First-principles data

According to DFT (r2SCAN), Li2EuGeSe4 (space group I-42m) has a bulk over shear modulus of 1.77, a longitudinal sound speed of 3.70 km/s, a transverse sound speed of 2.10 km/s, a mean sound speed of 2.34 km/s, a Debye temperature of 242 K and a minimum lattice thermal conductivity of 0.53 W/(m K).
According to r2SCAN+rVV10, LaCuMgTe3 (space group P2_1/m) has a bulk over shear modulus of 1.92, a longitudinal sound speed of 3.64 km/s, a transverse sound speed of 2.02 km/s, a mean sound speed of 2.25 km/s, a Debye temperature of 221 K and a minimum lattice thermal conductivity of 0.46 W/(m K).
According to DFT (r2SCAN), Sr2Pd5In4 (space group Fmmm) (remark: metallic, and in good metals electrons carry most of the heat) has a bulk over shear modulus of 2.96, a longitudinal sound speed of 3.79 km/s, a transverse sound speed of 1.83 km/s, a mean sound speed of 2.06 km/s, a Debye temperature of 216 K and a minimum lattice thermal conductivity of 0.52 W/(m K).
At the DFT (r2SCAN) level, BaInGaF6 (space group P3m1) shows a bulk over shear modulus of 2.34, a longitudinal sound speed of 3.68 km/s, a transverse sound speed of 1.92 km/s, a mean sound speed of 2.15 km/s, a Debye temperature of 260 K and a minimum lattice thermal conductivity of 0.69 W/(m K).
At the DFT (r2SCAN) level, Hf2Pd9Sb (space group P4/mmm) (remark: metallic, and in good metals electrons carry most of the heat) shows a bulk over shear modulus of 2.38, a longitudinal sound speed of 4.75 km/s, a transverse sound speed of 2.46 km/s, a mean sound speed of 2.76 km/s, a Debye temperature of 326 K and a minimum lattice thermal conductivity of 0.85 W/(m K).
According to DFT (r2SCAN), NbRuIrPt (space group Pmmm) (remark: metallic, and in good metals electrons carry most of the heat) has a bulk over shear modulus of 1.61, a longitudinal sound speed of 5.88 km/s, a transverse sound speed of 3.42 km/s, a mean sound speed of 3.80 km/s, a Debye temperature of 460 K and a minimum lattice thermal conductivity of 1.2 W/(m K).
According to DFT (r2SCAN), GdNi4B (space group P6/mmm) (remark: metallic, and in good metals electrons carry most of the heat) has a bulk over shear modulus of 2.09, a longitudinal sound speed of 5.56 km/s, a transverse sound speed of 3.00 km/s, a mean sound speed of 3.35 km/s, a Debye temperature of 433 K and a minimum lattice thermal conductivity of 1.2 W/(m K).
At the DFT (r2SCAN) level, La2AuIn3 (space group Pmm2) (remark: metallic, and in good metals electrons carry most of the heat) shows a bulk over shear modulus of 1.74, a longitudinal sound speed of 3.64 km/s, a transverse sound speed of 2.08 km/s, a mean sound speed of 2.31 km/s, a Debye temperature of 228 K and a minimum lattice thermal conductivity of 0.48 W/(m K).
According to r2SCAN+rVV10, SCl2 (space group P2_12_12_1) has a bulk over shear modulus of 1.70, a longitudinal sound speed of 3.01 km/s, a transverse sound speed of 1.73 km/s, a mean sound speed of 1.92 km/s, a Debye temperature of 195 K and a minimum lattice thermal conductivity of 0.42 W/(m K).
According to DFT (r2SCAN), Hf4Zr3In (space group Immm) (remark: metallic, and in good metals electrons carry most of the heat) has a bulk over shear modulus of 2.26, a longitudinal sound speed of 4.01 km/s, a transverse sound speed of 2.11 km/s, a mean sound speed of 2.36 km/s, a Debye temperature of 249 K and a minimum lattice thermal conductivity of 0.57 W/(m K).
At the DFT (r2SCAN) level, SrCuGaF6 (space group C2) shows a bulk over shear modulus of 3.43, a longitudinal sound speed of 4.33 km/s, a transverse sound speed of 1.98 km/s, a mean sound speed of 2.23 km/s, a Debye temperature of 274 K and a minimum lattice thermal conductivity of 0.78 W/(m K).
At the DFT (r2SCAN) level, type III KGdP4O12 shows a bulk over shear modulus of 1.38, a longitudinal sound speed of 5.43 km/s, a transverse sound speed of 3.30 km/s, a mean sound speed of 3.64 km/s, a Debye temperature of 457 K and a minimum lattice thermal conductivity of 1.2 W/(m K).
According to r2SCAN+rVV10, C12H10N2S2 (space group P21) has a bulk over shear modulus of 2.10, a longitudinal sound speed of 3.54 km/s, a transverse sound speed of 1.91 km/s, a mean sound speed of 2.13 km/s, a Debye temperature of 288 K and a minimum lattice thermal conductivity of 0.84 W/(m K).
According to DFT (r2SCAN), RuAsP (space group Pmn2_1) has a bulk over shear modulus of 1.35, a longitudinal sound speed of 7.00 km/s, a transverse sound speed of 4.28 km/s, a mean sound speed of 4.72 km/s, a Debye temperature of 562 K and a minimum lattice thermal conductivity of 1.4 W/(m K).
At the DFT (r2SCAN) level, BiInTa2O8 (space group P-1) shows a bulk over shear modulus of 2.12, a longitudinal sound speed of 5.21 km/s, a transverse sound speed of 2.80 km/s, a mean sound speed of 3.13 km/s, a Debye temperature of 399 K and a minimum lattice thermal conductivity of 1.1 W/(m K).
At the DFT (r2SCAN) level, Sc6CoRh5 (space group Cmmm) (remark: metallic, and in good metals electrons carry most of the heat) shows a bulk over shear modulus of 2.18, a longitudinal sound speed of 5.65 km/s, a transverse sound speed of 3.01 km/s, a mean sound speed of 3.36 km/s, a Debye temperature of 394 K and a minimum lattice thermal conductivity of 1.0 W/(m K).
At the r2SCAN+U level, Sr2MnSnO6 (space group P4/mmm) shows a bulk over shear modulus of 1.57, a longitudinal sound speed of 7.29 km/s, a transverse sound speed of 4.28 km/s, a mean sound speed of 4.74 km/s, a Debye temperature of 613 K and a minimum lattice thermal conductivity of 1.7 W/(m K).
At the r2SCAN+rVV10 level, Ba4TeSe3 (space group I4/mmm) shows a bulk over shear modulus of 1.72, a longitudinal sound speed of 3.67 km/s, a transverse sound speed of 2.10 km/s, a mean sound speed of 2.33 km/s, a Debye temperature of 207 K and a minimum lattice thermal conductivity of 0.39 W/(m K).
According to DFT (r2SCAN), ferruccite (NaBF4) has a bulk over shear modulus of 2.03, a longitudinal sound speed of 4.29 km/s, a transverse sound speed of 2.34 km/s, a mean sound speed of 2.61 km/s, a Debye temperature of 343 K and a minimum lattice thermal conductivity of 0.97 W/(m K).
According to DFT (r2SCAN), Ca2Zn4AlSi3 (space group P-4m2) (remark: metallic, and in good metals electrons carry most of the heat) has a bulk over shear modulus of 1.67, a longitudinal sound speed of 5.68 km/s, a transverse sound speed of 3.28 km/s, a mean sound speed of 3.64 km/s, a Debye temperature of 414 K and a minimum lattice thermal conductivity of 0.99 W/(m K).
At the DFT (r2SCAN) level, Ta3Nb4Ni6 (space group R-3m) (remark: metallic, and in good metals electrons carry most of the heat) shows a bulk over shear modulus of 2.22, a longitudinal sound speed of 5.58 km/s, a transverse sound speed of 2.96 km/s, a mean sound speed of 3.31 km/s, a Debye temperature of 406 K and a minimum lattice thermal conductivity of 1.1 W/(m K).
According to r2SCAN+rVV10, InSn2Sb3 (space group I4/mmm) (remark: metallic, and in good metals electrons carry most of the heat) has a bulk over shear modulus of 2.11, a longitudinal sound speed of 3.74 km/s, a transverse sound speed of 2.01 km/s, a mean sound speed of 2.25 km/s, a Debye temperature of 220 K and a minimum lattice thermal conductivity of 0.47 W/(m K).
According to DFT (r2SCAN), FeMo2Se4 (space group P-1) has a bulk over shear modulus of 1.57, a longitudinal sound speed of 3.82 km/s, a transverse sound speed of 2.24 km/s, a mean sound speed of 2.49 km/s, a Debye temperature of 269 K and a minimum lattice thermal conductivity of 0.61 W/(m K).
According to DFT (r2SCAN), MgAuAl3 (space group I4mm) (remark: metallic, and in good metals electrons carry most of the heat) has a bulk over shear modulus of 2.18, a longitudinal sound speed of 4.91 km/s, a transverse sound speed of 2.62 km/s, a mean sound speed of 2.93 km/s, a Debye temperature of 328 K and a minimum lattice thermal conductivity of 0.80 W/(m K).